compound  space group  method  remark  heat of formation [eV atom⁻¹]  experiment
GdSbSe  P4/nmm, tetragonal  r²SCAN+rVV10  -  -1.57  -
MnSn2S3  Pnma, orthorhombic  r²SCAN+rVV10  -  -0.61  -
PtS2  Fd-3m  TPSS  doubtful: it includes the strain energy of another functional's geometry  -0.29  PtS2 (hexagonal, P-3m1): formation enthalpy -110.9 kJ/mol (298 K)
TiPtTe4  P-3m1, trigonal  BEEF-vdW  -  -0.50  -